DFT results

We ran PBEsol+DMFT on AlMoN2Ta2 (No. 129) and found that its Sommerfeld coefficient γ is 3.222 mJ/(mol K²).
We ran r²SCAN on Pt8Au (Immm) and found that its convex hull distance ΔE_hull is 30 meV/atom, its atomization energy per atom is 5.40 eV per atom, its electronic DOS g(E_F) is 1.52 per eV per atom, its unrenormalized Sommerfeld coefficient γ_0 is 32.31 mJ/(mol K²), its theoretical density is 20.91 g/cc and its formation energy with SOC is 0.022 eV per atom.
We ran r²SCAN on IrPd2S2 (No. 72) and found that its convex hull distance ΔE_hull is 173 meV/atom, its atomization energy per atom is 4.45 eV per atom, its electronic DOS g(E_F) is 0.35 per eV per atom, its unrenormalized Sommerfeld coefficient γ_0 is 4.20 mJ/(mol K²), its theoretical density is 9.93 g/cc and its formation energy with SOC is -0.193 eV per atom.
When K2TlCeSe4 (P2/m) is calculated with r2SCAN+rVV10, the convex hull distance ΔE_hull is 61 meV/atom, the atomization energy per atom is 3.78 eV per atom, the electronic DOS g(E_F) is 0.77 per eV per atom, the unrenormalized Sommerfeld coefficient γ_0 is 14.56 mJ/(mol K²), the theoretical density is 5.13 g/cc and the formation energy with SOC is -1.348 eV per atom.
We ran r²SCAN on ordered Hf0.25Zr0.75Sb (No. 146) and found that its convex hull distance ΔE_hull is 16 meV/atom, its atomization energy per atom is 4.96 eV per atom, its electronic DOS g(E_F) is 0.42 per eV per atom, its unrenormalized Sommerfeld coefficient γ_0 is 1.96 mJ/(mol K²), its theoretical density is 8.61 g/cc and its formation energy with SOC is -0.757 eV per atom.
We ran r²SCAN on CaGeO6Se (No. 149) and found that its C_V,m at 50 K is 15.3 J/(mol K), its C_V,m at 100 K is 51.3 J/(mol K), its C_V,m at 200 K is 115.2 J/(mol K), its C_V,m at 298 K is 156.6 J/(mol K), its C_V,m at 600 K is 202.5 J/(mol K) and its C_V,m at 1000 K is 216.0 J/(mol K).
We ran PBEsol+DMFT on AlCuV (No. 129) and found that its Sommerfeld coefficient γ is 4.881 mJ/(mol K²).
When DyNiP (P63/mmc) is calculated with r²SCAN, the convex hull distance ΔE_hull is 0.0 meV/atom, the electronic DOS g(E_F) is 0.46 per eV per atom, the unrenormalized Sommerfeld coefficient γ_0 is 3.27 mJ/(mol K²) and the theoretical density is 8.36 g/cc.
When the PtPb2 intermetallic is calculated with r²SCAN, the volume change relative to the constituent elements is -7.93 %, the formation enthalpy is -49.5 kJ/mol, the energy relative to competing phases is 16.5 kJ/mol, the elastic modulus is 45.9 GPa, the K is 83 GPa and the modulus of elasticity in shear is 16 GPa.
When GeNiPd (No. 129) is calculated with r²SCAN, the isobaric heat capacity at 300 K is 72.3 J/(mol K), the specific heat (300 K) is 0.304 J/(g K) and the molar electronic heat capacity C_e is 0.3 J/(mol K).
We ran r²SCAN on Mg2NiCu (Fm-3m) and found that its frequency of the lowest Γ-point optical mode (negative values denote imaginary frequencies) is 122.0 cm⁻¹, its average linear CTE at 300 K is 17.54 10⁻⁶/K, its heat-capacity-weighted average of the mode Grüneisen parameters at 300 K is 1.724, its Cp (300 K) is 95.48 J/(mol K) and its S_298.15 is 124.44 J/(mol K).
We ran PBEsol+DMFT on SrCaIrRh3 (R3m) (+1% biaxial strain in the (11-20) plane) and found that its Sommerfeld coefficient γ is 19.248 mJ/(mol K²).
When AuMg2Ni (No. 225) is calculated with PBEsol, the frequency of the lowest Γ-point optical mode (negative values denote imaginary frequencies) is 97.20 cm⁻¹, the average linear CTE at 300 K is 17.71 10⁻⁶/K, the heat-capacity-weighted average of the mode Grüneisen parameters at 300 K is 2.042, the Cp (300 K) is 96.96 J/(mol K) and the S_298.15 is 140.76 J/(mol K).
We ran r²SCAN on F7Na3Y (No. 8) and found that its convex hull distance ΔE_hull is 74 meV/atom, its atomization energy per atom is 4.42 eV per atom, its electronic DOS g(E_F) is 0.07 per eV per atom, its unrenormalized Sommerfeld coefficient γ_0 is 1.6 mJ/(mol K²) and its theoretical density is 3.22 g/cc.
When Ba3O6RhSr (No. 167) is calculated with r²SCAN, the phonon entropy at 50 K is 28 J/(mol K), the phonon entropy at 100 K is 89 J/(mol K), the phonon entropy at 200 K is 205 J/(mol K), the phonon entropy at 298 K is 294 J/(mol K), the phonon entropy at 600 K is 471 J/(mol K) and the phonon entropy at 1000 K is 607 J/(mol K).
When ScAsS (P21/m) is calculated with r2SCAN, harmonic, the high-to-low edge ratio of the lowest-lying vibrational band gap at the r2SCAN level (1 if no gap opens) is 1, the r2SCAN zero-point vibrational energy is 36.7 meV/atom and the lattice vibrational entropy (r2SCAN, T = 298 K) is 85.8 J/(mol K).